Simulation summary

Compound; Space group; Method; Result
Cu4Al; R-3m, no. 166; PBE; "conventional cell volume (hexagonal axes) 190.6 Å³; number of atoms in the cell 15; volume per atom 12.70 Å³"
CsAg2BiS3; P21/c, no. 14; r2SCAN+rVV10; "conventional cell volume 733.0 Å³; number of formula units Z 4"
NiHfAs2; P4/nmm, no. 129; r2SCAN+rVV10; "conventional cell volume 126.3 Å³; number of formula units Z 2; volume per atom 15.78 Å³"
Cu3NiAl8; Pm-3m, no. 221; LDA; conventional cell volume (12 atoms) 181.1 Å³
Be3N2; R3m, no. 160; r2SCAN+rVV10; conventional cell volume (hexagonal axes, Z = 3) 101.2 Å³
Ba2ZrTiO6; P4/mmm, no. 123; PBE; "conventional cell volume 141.4 Å³; number of formula units Z 1"
ZrTi2Pd3Zn6; Imm2; r2SCAN; "conventional cell volume (Z = 2) 360.5 Å³; volume per atom 15.02 Å³"
Cu3IrO5; P21, no. 4; r2SCAN; "conventional cell volume 736.6 Å³; number of formula units Z 8"
ScMo2O6; P42/mnm, no. 136; r2SCAN; "conventional cell volume (18 atoms) 206.8 Å³; volume per atom 11.49 Å³"
In4Au8Bi3Sb; Fmm2; BEEF-vdW; "conventional cell volume (Z = 4) 1657 Å³; volume per atom 25.89 Å³"
PdPtCu2; Cmmm, no. 65; r2SCAN; "conventional cell volume 106.8 Å³; number of formula units Z 2; volume per atom 13.35 Å³"
Na4BaBi2; R-3m, no. 166; r2SCAN+rVV10; "conventional cell volume (hexagonal axes) 683.8 Å³; number of atoms in the cell 21"
TbPdC2; Amm2, no. 38; r2SCAN; conventional cell volume (Z = 2) 111.5 Å³
Y3BiO4Se2; Amm2; LDA; conventional cell volume (20 atoms) 338.8 Å³
Fe2AuPdNi4; P4/mmm, no. 123; EAM (force field); "conventional cell volume 99.23 Å³; number of atoms in the cell 8"
HfMoN2; P-6m2, no. 187; PET-OMat-S (machine-learned potential); "conventional cell volume 50.48 Å³; number of formula units Z 1; volume per atom 12.62 Å³"